DFT results

formula, symmetry, system, functional, remark, result
LiC₅H₃O₂N₄·2H₂O, P1, -, GW (G₀W₀@r²SCAN), -, calculated direct gap E_g^dir 5.97 eV; renormalisation factor Z at the valence-band maximum 0.80; Z factor at the conduction band edge 0.82
Mg₂RhIrO₆, R3, "double counting: following, bands: r2scan, kelvin: 600", r²SCAN+DMFT at 600 K, -, relative resistivity variation (assumed scattering rate 1/τ → 0.1/τ) 84 %
Ca₂NiAu₃Ga₄, P-4m2, -, r2SCAN, -, E_form -0.56 eV/atom
BaSr3Te4, Pm-3m, -, r²SCAN and r²SCAN+rVV10, -, static relative permittivity 10.8
Y₃AlO₆, R-3, -, r2SCAN, -, K/μ 2.32; longitudinal wave velocity 7.21 km s⁻¹; shear sound velocity 3.77 km s⁻¹; average sound speed v_avg 4.22 km s⁻¹; characteristic Debye temperature Θ 533 K; theoretical minimum κ_L 1.5 W/mK
Hf₃Si₄C₇, R3m, -, HSE06, -, calculated bandgap 1.61 eV
BaEuPBr, R3m, -, HSE06, -, calculated bandgap 1.09 eV
LaNi₂Ir, R-3m, -, r2SCAN, -, absorptive part of the interband relative permittivity at 0.5 eV 41; absorptive part of the interband relative permittivity at 0.75 eV 38; absorptive part of the interband relative permittivity at 1 eV 27; absorptive part of the interband relative permittivity at 1.25 eV 39; absorptive part of the interband relative permittivity at 1.5 eV 35; absorptive part of the interband relative permittivity at 2 eV 22
PbBiS₂Br, P2₁/m, -, r²SCAN+SOC, -, VB spin splitting 0.00 meV; VB spin-splitting coefficient α 0.00 eV Å; conduction-band spin splitting 0.00 meV; SOC-induced spin-splitting parameter α (conduction band) 0.00 eV Å
Sn3O4, Pbam, -, LDA, doubtful: it includes the strain energy of another functional's geometry, E_form -1.65 eV/atom
Ba₀.₇Sr₁.₃CuO₃, Immm, random-alloy phase, HSE06, -, calculated bandgap 2.91 eV
Cd₅ZnSe₂Te₄, P3m1, -, vdW-DF-C09, -, electron effective mass 0.05 m0
Dy₂CuB₈O₁₆, P2₁/c, at 600 kelvin, r2SCAN, -, lattice thermal conductivity 2.7 W/mK; lattice thermal conductivity without isotope scattering 2.7 W/mK; lattice thermal conductivity at a grain size of 100 nm 2.5 W/mK; lattice thermal diffusivity (D_lat) 0.78 mm²/s; isochoric heat capacity Cv 3.43 MJ/(m³ K); heat-capacity-weighted anharmonic phonon linewidth as a percentage of frequency 3.8
HfPd4Al5, P4/mmm, -, r2SCAN, -, width of the hyperbolic region 0.00 eV; ⟨ε_2^inter⟩ (800–2500 nm) 36
Ca₂GeBr₆, P-31m, -, r²SCAN+rVV10 shifted to the HSE06 gap, -, energy at which direct absorption first reaches 1 per micrometre 4.27 eV; calculated onset–gap separation (E_onset − E_gap) 0.03 eV; energy at which direct absorption first reaches 10 per micrometre 4.54 eV; direct-transition absorption coefficient α(589 nm) 0.00 per μm; ideal PCE at 0.5 μm absorber thickness (direct transitions only) 0.0 %
RbAgSnBi2, I4mm, -, r2SCAN, -, crystal density 7.49 g/cm3; energy relative to competing phases 26 meV/atom; atomisation energy per atom 2.48 eV/atom; total density of states (TDOS) at E_F 0.29 per eV per atom